compound, space group, method, result
trigonal CsLiNiF6, P312, PBEsol+U, unit cell volume 142.7 Å³; number of formula units Z 1
orthorhombic ordered Mg0.4Hg0.6Se0.2S0.2Te0.6, C222_1, PET-OMAD-S+D3(BJ) (machine-learned potential), unit cell volume (40 atoms) 1190 Å³
rhombohedral Co4CuAl5, R-3m, EAM (force field), "unit cell volume (hexagonal axes, Z = 3) 395.2 Å³"
YSn, Cmcm, r2SCAN, unit cell volume 220.3 Å³; number of atoms in the cell 8
rhombohedral K4CdAs2, R-3m, PET-OMAD-S (machine-learned potential), unit cell volume (hexagonal axes) 785.7 Å³; number of atoms in the cell 21
trigonal Ta2NbSiC4, P3m1, HSE06, unit cell volume (Z = 1) 104.5 Å³; volume per atom 13.06 Å³
monoclinic Ge2Si5C5, Cm, rVV10, unit cell volume (Z = 2) 385.0 Å³
hexagonal Rb2Ba5MgFe4W2O19, P6_3mc, r2SCANh, unit cell volume (66 atoms) 966.2 Å³; volume per atom 14.64 Å³
niobium, -, HSE06, unit cell volume 35.49 Å³; number of atoms in the cell 2; volume per atom 17.74 Å³
tetragonal Pt4Si, P4/nmm, r2SCAN, unit cell volume (Z = 2) 153.8 Å³; volume per atom 15.38 Å³
Ti5Ga, Cmmm, HSE06, unit cell volume (12 atoms) 198.7 Å³
tetragonal Pd6ZnBi, P4/mmm, r2SCAN, unit cell volume 126.9 Å³; number of atoms in the cell 8; volume per atom 15.86 Å³
Sr4VMn2O10, I4/mmm, PBE+U, unit cell volume (34 atoms) 426.7 Å³; volume per atom 12.55 Å³
tetragonal HfCo4Al5, P4/mmm, OFR2, unit cell volume 125.2 Å³; number of atoms in the cell 10; volume per atom 12.52 Å³
monoclinic La5Zn5Ga2, C2/m, r2SCAN, unit cell volume 613.4 Å³; number of atoms in the cell 24
orthorhombic HfMoSi, Pnma, MACE-MPA-0 (machine-learned potential), unit cell volume (12 atoms) 198.0 Å³; volume per atom 16.50 Å³